DFT results

1. WOF3 in P2_12_12_1, orthorhombic: r2SCAN+U mean W on-site force constant 701 N/m, mean O on-site force constant 277 N/m, mean F on-site force constant 165 N/m
2. C7H7NO6Zn in C2/c, monoclinic: r2SCAN+rVV10 mean N on-site force constant 626 N/m, mean H on-site force constant 246 N/m, mean Zn on-site force constant 143 N/m, mean C on-site force constant 822 N/m, mean O on-site force constant 466 N/m
3. Hg3AsSe4Br in P6_3mc, hexagonal: r2SCAN+rVV10 mean Hg on-site force constant 73 N/m, mean As on-site force constant 158 N/m, mean Se on-site force constant 120 N/m, mean Br on-site force constant 29 N/m
4. RbPSe2S in Immm, orthorhombic: r2SCAN+rVV10 mean Rb on-site force constant 24 N/m, mean P on-site force constant 316 N/m, mean Se on-site force constant 119 N/m, mean S on-site force constant 144 N/m